DFT results

r2SCAN meta-GGA gives Ag5 Si3 (space group C2/m) a cell volume of 277.0 Å³ and a number of formula units Z of 2.

PET-OMat-S+D3(BJ) (machine-learned potential) predicts that monoclinic hafnia has a cell volume of 137.8 Å³, a number of formula units Z of 4 and a volume per atom of 11.48 Å³.

r2SCAN meta-GGA predicts that Ag1 Cs1 Te1 (space group P-6m2) has a cell volume of 113.5 Å³, a number of atoms in the cell of 3 and a volume per atom of 37.85 Å³.

r2SCAN meta-GGA gives Co2 Ni6 Sc1 Ti3 (space group Cm) (remark: doubtful: a missing or small moment may come from starting with too little spin, or none) a cell volume (24 atoms) of 298.6 Å³.

DFT (PBEsol) predicts that N4 Nb1 Zr3 (space group Pm-3m) has a cell volume (Z = 1) of 91.64 Å³.

r²SCAN+rVV10 gives Ba2 In1 Se5 Sm1 (space group Cmc21) a cell volume (Z = 4) of 1084 Å³ and a volume per atom of 30.10 Å³.

PET-OMat-S (machine-learned potential) gives Cs2TaCl6 (space group I4/mmm) a cell volume of 602.0 Å³ and a number of formula units Z of 2.

HSE06 hybrid DFT gives BaO (space group P4/nmm) a cell volume (Z = 2) of 84.00 Å³.

r²SCAN+rVV10 predicts that Cl6 Cs1 Rb1 Zr1 (space group P-31c) has a cell volume of 640.4 Å³ and a number of atoms in the cell of 18.

r²SCAN+SOC predicts that BaLaZn4 (space group P6/mmm) has a cell volume of 152.4 Å³ and a number of atoms in the cell of 6.

DFT-LDA predicts that CsKCl2 (space group R-3m) has a cell volume (hexagonal axes) of 392.7 Å³ and a number of formula units Z of 3.

DFT (PBE) predicts that platinum has a cell volume (4 atoms) of 62.49 Å³.

r2SCAN meta-GGA predicts that In2 Na2 O6 Pd1 (space group C2/m) has a cell volume (22 atoms) of 287.1 Å³.

PET-OMat-S (machine-learned potential) gives dihafnium silicide (space group I4/mcm) a cell volume of 224.5 Å³ and a number of formula units Z of 4.

MACE-MPA-0 (machine-learned potential) gives gold dioxide (space group Fd-3m) a cell volume of 781.0 Å³, a number of formula units Z of 16 and a volume per atom of 16.27 Å³.

MACE-MPA-0 (machine-learned potential) gives Cu3Au-type MnPt3 a cell volume (Z = 1) of 60.66 Å³.

r2SCAN meta-GGA gives As4 B1 In4 Sb1 (space group R3m) a cell volume (hexagonal axes) of 807.5 Å³ and a number of formula units Z of 3.

rev-vdW-DF2 predicts that Bi2 Ga1 Sb1 Te6 (space group Cm) has a cell volume of 651.0 Å³ and a number of formula units Z of 2.

PET-OMat-S (machine-learned potential) gives LaFeSn3 (space group I4mm) a cell volume (10 atoms) of 246.1 Å³.

r2SCAN meta-GGA predicts that Co1 Mg1 Si2 (space group Cmcm) has a cell volume (Z = 4) of 217.1 Å³.

r2SCAN meta-GGA predicts that Au1 Co4 Ta1 (space group F-43m) (remark: doubtful) has a cell volume of 306.4 Å³ and a number of atoms in the cell of 24.

r²SCAN-L predicts that Ag5 Ba1 (space group F-43m) has a cell volume (Z = 4) of 538.3 Å³.

r2SCAN meta-GGA predicts that Ge5 Si1 (space group P3m1) has a cell volume of 133.8 Å³, a number of atoms in the cell of 6 and a volume per atom of 22.31 Å³.

r²SCAN+rVV10 predicts that La4 Sb1 Se2 Si1 (space group P2/m) has a cell volume of 244.6 Å³ and a number of formula units Z of 1.